Simulation summary

InPbSe2 (Cm) / r²SCAN+rVV10 / NN In–Se separation: 2.56 angstrom / NN Pb–Se separation: 2.88 angstrom
BaCu2(PO4)2 (P-1) / r²SCAN / computed E_gap: 1.42 eV